Simulation summary

r2SCAN + SOC predicts that hole transport in NaKS2O7 (P-1) (remark: The holes are so heavy that they may hop rather than move in bands, which the calculation assumes) has a peak relaxation-time-normalized power factor at 300 K of 5.3 ×10¹⁰ W/(m K² s), a peak relaxation-time-normalized power factor at 600 K of 5.2 ×10¹⁰ W/(m K² s) and a peak relaxation-time-normalized power factor at 900 K of 4.4 ×10¹⁰ W/(m K² s).
HSE06 + SOC predicts that n-type carriers in PtSi3As2 (P1) has a maximum power factor per unit relaxation time (PF/τ) for Seebeck magnitudes ≥ 100 μV/K at 300 K of 11 ×10¹⁰ W/(m K² s).
r2SCAN + SOC predicts that n-type carriers in Zn4B6O13 (I-43m) has a peak relaxation-time-normalized power factor at 300 K of 3.2 ×10¹⁰ W/(m K² s), a peak relaxation-time-normalized power factor at 600 K of 8.3 ×10¹⁰ W/(m K² s) and a peak relaxation-time-normalized power factor at 900 K of 14 ×10¹⁰ W/(m K² s).
HSE06 + SOC gives holes in CaMgTe2 (R-3m) a peak relaxation-time-normalized power factor at 300 K of 5.9 ×10¹⁰ W/(m K² s), a peak relaxation-time-normalized power factor at 600 K of 16 ×10¹⁰ W/(m K² s) and a peak relaxation-time-normalized power factor at 900 K of 28 ×10¹⁰ W/(m K² s).
r2SCAN + SOC predicts that n-type carriers in TaZnO3 (P-1) has a maximum power factor per unit relaxation time (PF/τ) for Seebeck magnitudes ≥ 100 μV/K at 300 K of 8.5 ×10¹⁰ W/(m K² s).
r2SCAN + SOC predicts that electrons in ZnIn2Se4 (I-4) has a peak relaxation-time-normalized power factor at 300 K of 1.5 ×10¹⁰ W/(m K² s), a peak relaxation-time-normalized power factor at 600 K of 4.1 ×10¹⁰ W/(m K² s) and a peak relaxation-time-normalized power factor at 900 K of 7.3 ×10¹⁰ W/(m K² s).
HSE06 + SOC predicts that n-type carriers in CuYO3 (Pbcm) has a peak relaxation-time-normalized power factor at 300 K of 21 ×10¹⁰ W/(m K² s), a peak relaxation-time-normalized power factor at 600 K of 48 ×10¹⁰ W/(m K² s) and a peak relaxation-time-normalized power factor at 900 K of 62 ×10¹⁰ W/(m K² s).
HSE06 + SOC gives n-type carriers in PdBa2H4 (Pnma) a peak relaxation-time-normalized power factor at 300 K of 13 ×10¹⁰ W/(m K² s), a peak relaxation-time-normalized power factor at 600 K of 38 ×10¹⁰ W/(m K² s) and a peak relaxation-time-normalized power factor at 900 K of 55 ×10¹⁰ W/(m K² s).
HSE06 + SOC gives electrons in Cs2PdI2Br4 (I4/mmm) a maximum power factor per unit relaxation time (PF/τ) for Seebeck magnitudes ≥ 100 μV/K at 300 K of 12 ×10¹⁰ W/(m K² s).
r2SCAN + SOC predicts that hole transport in Ta3YN6 (P2_1/m) (remark: The undoped crystal's own electrons and holes change the coefficient by 10 μV/K or more up to 10¹⁹ per cm³ at 900 K, and the second set's often at heavier doping and lower temperature too. Those values hang on the gap, and on giving electrons and holes the same relaxation time. r2SCAN usually makes a gap too narrow. HSE06 gives these bands a gap of 1.29 eV) has a peak relaxation-time-normalized power factor at 300 K of 8.5 ×10¹⁰ W/(m K² s), a peak relaxation-time-normalized power factor at 600 K of 21 ×10¹⁰ W/(m K² s) and a peak relaxation-time-normalized power factor at 900 K of 30 ×10¹⁰ W/(m K² s).
r2SCAN + SOC gives n-type carriers in SrBr2·H2O (Pnma) a peak relaxation-time-normalized power factor at 300 K of 2.6 ×10¹⁰ W/(m K² s), a peak relaxation-time-normalized power factor at 600 K of 8.7 ×10¹⁰ W/(m K² s) and a peak relaxation-time-normalized power factor at 900 K of 17 ×10¹⁰ W/(m K² s).
r2SCAN + SOC gives n-type carriers in double perovskite HoBa2SbO6 a peak relaxation-time-normalized power factor at 300 K of 6.6 ×10¹⁰ W/(m K² s), a peak relaxation-time-normalized power factor at 600 K of 23 ×10¹⁰ W/(m K² s) and a peak relaxation-time-normalized power factor at 900 K of 43 ×10¹⁰ W/(m K² s).
r2SCAN + SOC predicts that hole transport in ZrGeSe3S (Cmc2_1) (remark: The undoped crystal's own electrons and holes change the coefficient by 10 μV/K or more up to 10¹⁸ per cm³ at 900 K, and the second set's often at heavier doping and lower temperature too. Those values hang on the gap, and on giving electrons and holes the same relaxation time. r2SCAN usually makes a gap too narrow. HSE06 gives these bands a gap of 1.24 eV) has a peak relaxation-time-normalized power factor at 300 K of 3.5 ×10¹⁰ W/(m K² s), a peak relaxation-time-normalized power factor at 600 K of 9.0 ×10¹⁰ W/(m K² s) and a peak relaxation-time-normalized power factor at 900 K of 15 ×10¹⁰ W/(m K² s).
HSE06 + SOC gives hole transport in Ag3SbS4 (I-42m) a peak relaxation-time-normalized power factor at 300 K of 21 ×10¹⁰ W/(m K² s), a peak relaxation-time-normalized power factor at 600 K of 55 ×10¹⁰ W/(m K² s) and a peak relaxation-time-normalized power factor at 900 K of 76 ×10¹⁰ W/(m K² s).
r2SCAN + SOC gives holes in Ba2TbSbO6 (Fm-3m) a peak relaxation-time-normalized power factor at 300 K of 34 ×10¹⁰ W/(m K² s), a peak relaxation-time-normalized power factor at 600 K of 58 ×10¹⁰ W/(m K² s) and a peak relaxation-time-normalized power factor at 900 K of 66 ×10¹⁰ W/(m K² s).
r2SCAN + SOC predicts that hole transport in beta-silicon nitride has a peak relaxation-time-normalized power factor at 300 K of 8.4 ×10¹⁰ W/(m K² s), a peak relaxation-time-normalized power factor at 600 K of 22 ×10¹⁰ W/(m K² s) and a peak relaxation-time-normalized power factor at 900 K of 38 ×10¹⁰ W/(m K² s).
r2SCAN + SOC predicts that hole transport in AlInBa2O5 (P6_3/mmc) has a peak relaxation-time-normalized power factor at 300 K of 18 ×10¹⁰ W/(m K² s), a peak relaxation-time-normalized power factor at 600 K of 31 ×10¹⁰ W/(m K² s) and a peak relaxation-time-normalized power factor at 900 K of 35 ×10¹⁰ W/(m K² s).
r2SCAN + SOC predicts that n-type carriers in VBO4 (I-4) (remark: The electrons are so heavy that they may hop rather than move in bands, which the calculation assumes) has a peak relaxation-time-normalized power factor at 300 K of 19 ×10¹⁰ W/(m K² s), a peak relaxation-time-normalized power factor at 600 K of 19 ×10¹⁰ W/(m K² s) and a peak relaxation-time-normalized power factor at 900 K of 17 ×10¹⁰ W/(m K² s).
HSE06 + SOC predicts that electrons in CaTiWO6 (P-31c) (remark: The electrons are so heavy that they may hop rather than move in bands, which the calculation assumes) has a peak relaxation-time-normalized power factor at 300 K of 6.6 ×10¹⁰ W/(m K² s), a peak relaxation-time-normalized power factor at 600 K of 9.5 ×10¹⁰ W/(m K² s) and a peak relaxation-time-normalized power factor at 900 K of 10 ×10¹⁰ W/(m K² s).
HSE06 + SOC predicts that n-type carriers in URh2O6 (P4_2/mnm) (remark: The electrons are so heavy that they may hop rather than move in bands, which the calculation assumes) has a peak relaxation-time-normalized power factor at 300 K of 11 ×10¹⁰ W/(m K² s), a peak relaxation-time-normalized power factor at 600 K of 9.2 ×10¹⁰ W/(m K² s) and a peak relaxation-time-normalized power factor at 900 K of 8.8 ×10¹⁰ W/(m K² s).
r2SCAN + SOC predicts that hole transport in defect chalcopyrite zinc aluminum selenide has a maximum power factor per unit relaxation time (PF/τ) for Seebeck magnitudes ≥ 100 μV/K at 300 K of 18 ×10¹⁰ W/(m K² s).
HSE06 + SOC gives hole transport in ordered Mg0.75Hg0.25O (Cmmm) a peak relaxation-time-normalized power factor at 300 K of 16 ×10¹⁰ W/(m K² s), a peak relaxation-time-normalized power factor at 600 K of 33 ×10¹⁰ W/(m K² s) and a peak relaxation-time-normalized power factor at 900 K of 58 ×10¹⁰ W/(m K² s).
HSE06 + SOC predicts that hole transport in Bi3O4F (R-3m) has a peak relaxation-time-normalized power factor at 300 K of 25 ×10¹⁰ W/(m K² s), a peak relaxation-time-normalized power factor at 600 K of 40 ×10¹⁰ W/(m K² s) and a peak relaxation-time-normalized power factor at 900 K of 45 ×10¹⁰ W/(m K² s).
HSE06 + SOC predicts that hole transport in ordered AlSb0.25As0.75 (P-43m) has a maximum power factor per unit relaxation time (PF/τ) for Seebeck magnitudes ≥ 100 μV/K at 300 K of 6.6 ×10¹⁰ W/(m K² s) and a maximum power factor per unit relaxation time (PF/τ) for Seebeck magnitudes ≥ 100 μV/K at 600 K of 26 ×10¹⁰ W/(m K² s).
r2SCAN + SOC predicts that n-type carriers in RbH2PO4·H2O (P2_1/c) has a peak relaxation-time-normalized power factor at 600 K of 8.2 ×10¹⁰ W/(m K² s) and a peak relaxation-time-normalized power factor at 900 K of 15 ×10¹⁰ W/(m K² s).
HSE06 predicts that n-type carriers in SmCsS2 (R-3m) has a peak relaxation-time-normalized power factor at 300 K of 11 ×10¹⁰ W/(m K² s), a peak relaxation-time-normalized power factor at 600 K of 31 ×10¹⁰ W/(m K² s) and a peak relaxation-time-normalized power factor at 900 K of 54 ×10¹⁰ W/(m K² s).
r2SCAN + SOC predicts that electrons in HfZrO4 (P-4m2) has a peak relaxation-time-normalized power factor at 300 K of 13 ×10¹⁰ W/(m K² s), a peak relaxation-time-normalized power factor at 600 K of 34 ×10¹⁰ W/(m K² s) and a peak relaxation-time-normalized power factor at 900 K of 49 ×10¹⁰ W/(m K² s).
r2SCAN + SOC gives n-type carriers in SnTb2S5 (Pbam) (remark: The undoped crystal's own electrons and holes change the coefficient by 10 μV/K or more up to 10¹⁸ per cm³ at 600 K and up to 10¹⁹ at 900 K, and the second set's often at heavier doping and lower temperature too. Those values hang on the gap, and on giving electrons and holes the same relaxation time. r2SCAN usually makes a gap too narrow. In the DFT code and without spin-orbit coupling, HSE06 gives these bands a gap of 0.93 eV) a maximum power factor per unit relaxation time (PF/τ) for Seebeck magnitudes ≥ 100 μV/K at 300 K of 2.2 ×10¹⁰ W/(m K² s) and a maximum power factor per unit relaxation time (PF/τ) for Seebeck magnitudes ≥ 100 μV/K at 600 K of 10 ×10¹⁰ W/(m K² s).
HSE06 + SOC predicts that n-type carriers in ordered Ge0.1875Si0.8125 (P1) has a peak relaxation-time-normalized power factor at 300 K of 16 ×10¹⁰ W/(m K² s), a peak relaxation-time-normalized power factor at 600 K of 37 ×10¹⁰ W/(m K² s) and a peak relaxation-time-normalized power factor at 900 K of 63 ×10¹⁰ W/(m K² s).
r2SCAN + SOC gives n-type carriers in Nb2Mg3O8 (Cmce) a peak relaxation-time-normalized power factor at 300 K of 8.0 ×10¹⁰ W/(m K² s), a peak relaxation-time-normalized power factor at 600 K of 12 ×10¹⁰ W/(m K² s) and a peak relaxation-time-normalized power factor at 900 K of 12 ×10¹⁰ W/(m K² s).
HSE06 + SOC predicts that n-type carriers in MgNb2O6 (magnesium niobate) (Pbcn) (remark: The electrons are so heavy that they may hop rather than move in bands, which the calculation assumes) has a peak relaxation-time-normalized power factor at 300 K of 11 ×10¹⁰ W/(m K² s) and a peak relaxation-time-normalized power factor at 900 K of 11 ×10¹⁰ W/(m K² s).
r2SCAN + SOC predicts that n-type carriers in ordered Mg0.5Zn0.5GeO3 (C2/c) has a peak relaxation-time-normalized power factor at 300 K of 2.4 ×10¹⁰ W/(m K² s), a peak relaxation-time-normalized power factor at 600 K of 6.6 ×10¹⁰ W/(m K² s) and a peak relaxation-time-normalized power factor at 900 K of 12 ×10¹⁰ W/(m K² s).